With DFT (PBEsol), we obtain for ZrTa2C3 in C2/m a unit cell volume (24 atoms) of 274.8 Å³ and a volume per atom of 11.45 Å³.
With r2SCAN meta-GGA, we obtain for In8PAs7 in R3m, no. 160 a unit cell volume (hexagonal axes) of 1351 Å³ and a number of formula units Z of 3.
Calculations on Sc2FeH2 in I4/mmm with r2SCAN meta-GGA yield a unit cell volume of 124.7 Å³ and a number of atoms in the cell of 10.
Calculations on CoAu2InSn in P3m1 with DFT (PBE) yield a unit cell volume of 104.8 Å³, a number of atoms in the cell of 5 and a volume per atom of 20.95 Å³.